Computed values

Task: estimate the DFT-r2SCAN result for the (7 1 -2) facet of Ag2ZnIn2S5 [Cm, no. 8].
Answer: surface energy γ 0.46 J m-2

Q: What does WC give for the (1 1 0) facet of La2AgCu [P4/mmm, no. 123] (thickness t = 10.5 Å) (remark: doubtful: it includes the strain energy of another functional's geometry)?
A: The surface energy γ is 0.87 J m-2.